Calculated properties

Q: What does r²SCAN give for TiAl2 [I41/amd] (at 300 K)?
A: The cubic forces at classical thermal displacements percent of harmonic is 13, the four phonon percent of heat carrying phonons scattering is 9 and the tunnelling percent of conductivity is 2.

Task: estimate the r²SCAN result for chalcopyrite GaAlN₂ (absolute temperature 600 K).
Answer: cubic forces at classical thermal displacements percent of harmonic 18, four phonon percent of heat carrying phonons scattering 4 and tunnelling percent of conductivity 1

Q: What does r²SCAN give for La1 Mn1 O1 Sb1 [P4/nmm, no. 129] (absolute temperature 300 K)?
A: The cubic forces at classical thermal displacements percent of harmonic is 17, the four phonon percent of heat carrying phonons scattering is 7 and the tunnelling percent of conductivity is 1.

Task: estimate the r²SCAN result for CaV2O6 [C2/c] (at 300 K).
Answer: cubic forces at classical thermal displacements percent of harmonic 16

Q: What does r²SCAN+rVV10 give for InGaSeS [P-3m1] (at 300 K)?
A: The cubic forces at classical thermal displacements percent of harmonic is 18, the four phonon percent of heat carrying phonons scattering is 13 and the tunnelling percent of conductivity is 0.00.

Task: estimate the r²SCAN result for N2 O5 Zr4 [I4cm, no. 108] (absolute temperature 600 K).
Answer: cubic forces at classical thermal displacements percent of harmonic 16, four phonon percent of heat carrying phonons scattering 9 and tunnelling percent of conductivity 35

Task: estimate the r²SCAN result for Ba1 O14 P4 Sc2 [P-1, no. 2] (absolute temperature 300 K).
Answer: cubic forces at classical thermal displacements percent of harmonic 13, four phonon percent of heat carrying phonons scattering 11 and tunnelling percent of conductivity 13

Task: estimate the r²SCAN result for Ni2Si [Pnma] (at 300 K).
Answer: cubic forces at classical thermal displacements percent of harmonic 18, four phonon percent of heat carrying phonons scattering 7 and tunnelling percent of conductivity 8